First-principles data

Bi₅Tb₃Ti (Pbcm) by r²SCAN+rVV10 => volume of the unit cell 1041 Å³, number of formula units Z 4
BaCaSe2O6 (R-3) by DFT-HSE06 => volume of the conventional unit cell (hexagonal axes, 30 atoms) 508.1 Å³, volume per atom 16.94 Å³